{"formula": "TiPbGeO₅", "sg": "Aem2, #39", "xc": "r²SCAN", "volume of the unit cell [Å³]": 508.8, "number of formula units Z": 4}
{"formula": "MgAgF₄", "sg": "P2/m, #10", "xc": "r²SCAN", "volume of the unit cell (6 atoms) [Å³]": 78.72}
{"formula": "Ba₃BN₃", "sg": "P4/mmm, #123", "xc": "WC", "volume of the unit cell [Å³]": 144.3, "number of atoms in the cell": 7}
{"formula": "baddeleyite-type titanium dioxide", "xc": "GGA-PBE", "unit cell volume (12 atoms) [Å³]": 119.6, "volume per atom [Å³]": 9.966}
{"formula": "C₄H₈F₄MoN₂O₄Zn", "sg": "P3₁21, #152", "xc": "r²SCAN+rVV10", "volume of the unit cell [Å³]": 712.8, "number of atoms in the cell": 72}
{"formula": "MgZnSi2O6", "sg": "R3", "xc": "MACE-MPA-0 (machine-learned potential)", "volume of the unit cell (hexagonal axes) [Å³]": 275.4, "number of formula units Z": 3, "volume per atom [Å³]": 9.181}
{"formula": "AlGa₂Sb₂As", "sg": "Imm2, #44", "xc": "SevenNet-0 (machine-learned potential)", "unit cell volume (12 atoms) [Å³]": 332.6}
{"formula": "Hf₂CaBaO₆", "sg": "Pmm2, #25", "xc": "SevenNet-l3i5 (machine-learned potential)", "cell volume [Å³]": 144.2, "number of formula units Z": 1}
{"formula": "VZrN₂", "sg": "R3̄m, #166", "xc": "r²SCAN", "unit cell volume (hexagonal axes) [Å³]": 124.5, "number of formula units Z": 3, "volume per atom [Å³]": 10.37}
{"formula": "MnHf₃Sc₃TeSe", "sg": "P6̄, #174", "xc": "rVV10", "unit cell volume [Å³]": 186.8, "number of formula units Z": 1}
{"formula": "Er₂AsO₂", "sg": "I4/mmm, #139", "xc": "SevenNet-l3i5 (machine-learned potential)", "unit cell volume [Å³]": 177.5, "number of atoms in the cell": 10, "volume per atom [Å³]": 17.75}
{"formula": "ZnIn₂S₄ (ZIS)", "sg": "I4̄, #82", "xc": "r²SCAN", "unit-cell volume [Å³]": 338.9, "number of atoms in the cell": 14}
{"formula": "ordered Li₃As₀.₅Sb₀.₅", "sg": "P6̄m2, #187", "xc": "BEEF-vdW", "unit cell volume (8 atoms) [Å³]": 142.6}
{"formula": "cubic lead hafnate", "sg": "Pm3̄m, #221", "xc": "optB88-vdW", "unit cell volume (Z = 1) [Å³]": 70.73, "volume per atom [Å³]": 14.15}
{"formula": "Au₅CuPd", "sg": "Cmmm, #65", "xc": "r²SCAN", "volume of the conventional unit cell [Å³]": 248.8, "number of atoms in the cell": 14}
{"formula": "Rb2SeI2Br4", "sg": "I4/m", "xc": "r²SCAN+rVV10", "unit cell volume (Z = 2) [Å³]": 628.2}
{"formula": "Sn₂Sc₆CO", "sg": "Fm3̄m, #225", "xc": "r²SCAN", "unit-cell volume [Å³]": 718.0, "number of formula units Z": 4}
{"formula": "1T-nickel ditelluride", "sg": "P3̄m1, #164", "xc": "r²SCAN+rVV10", "unit cell volume [Å³]": 67.86, "number of formula units Z": 1, "volume per atom [Å³]": 22.62}
{"formula": "Zn₂Hg₃Cd₃Se₈", "sg": "Cmm2, #35", "xc": "r²SCAN", "unit cell volume [Å³]": 877.6, "number of formula units Z": 2, "volume per atom [Å³]": 27.43}
{"formula": "EuNiAl4Si2", "sg": "P4/mmm", "xc": "r²SCAN", "unit cell volume (8 atoms) [Å³]": 137.3, "volume per atom [Å³]": 17.16}
{"formula": "NiLaO₆I", "sg": "P312, #149", "xc": "r²SCAN", "unit cell volume [Å³]": 120.9, "number of atoms in the cell": 9}
{"formula": "ordered Hf₀.₂₅Zr₀.₇₅Se₂", "sg": "P3̄m1, #164", "xc": "PBE+D3(BJ)", "unit cell volume (12 atoms) [Å³]": 292.0, "volume per atom [Å³]": 24.34}
{"formula": "La2BiO2", "sg": "I4/mmm", "xc": "SevenNet-l3i5 (machine-learned potential)", "unit-cell volume [Å³]": 239.0, "number of formula units Z": 2}
{"formula": "SnNiTe₃", "sg": "P6₃/mmc, #194", "xc": "r²SCAN+rVV10", "unit cell volume [Å³]": 278.0, "number of atoms in the cell": 10}